We ran HSE06+D3 on triclinic iodine trifluoride (IF₃) (No. 2) and found that its computed direct band gap is 3.246 eV and its harmonic mean of the directional hole effective masses is 1.769 m_0.
We ran DFT (r2SCAN) on CeIn2 (Cmmm) and found that its D(E) averaged from about 0.4 eV below to about 0.4 eV above EF is 1.281 states/eV per atom and its largest local spin magnetic moment μ_spin is 1.055 Bohr magnetons.
We ran DFT (r2SCAN) on orthorhombic LaRu₂Al₃ (No. 63) and found that its reflectivity for light of wavelength 450 nm is 43 %, its reflectivity for light of wavelength 550 nm is 50 %, its reflectivity for light of wavelength 633 nm is 57 % and its reflectivity for light of wavelength 650 nm is 58 %.
When triclinic Sc₄La₃BiO₁₂ (No. 1) (-1% (001) biaxial strain) is calculated with CAM-B3LYP, the computed direct band gap is 7.618 eV.
We ran DFT (LDA) on tetragonal Nb₂MoCo (No. 123) (uniaxial strain ε = +2.4% along [001]) and found that its net magnetic moment μ is 0.00 μB per atom.
We ran r2SCAN with HSE06 band edges on a film of largely disordered TlZr on a-ZrO₂ (remark: a learned potential made the glass; doubtful) and found that its p-type SBH is 4.191 eV.
When tetragonal ZrTiZnIn (No. 99) is calculated with DFT (r2SCAN), the volume dependence of the magnetic moment, ∂ln m/∂ln V is 1.71 and the bulk modulus is 102 GPa.
We ran DFT (r2SCAN) on tetragonal CrMnPt₆ (No. 123) and found that its net magnetic moment μ is 0.00 μB per atom.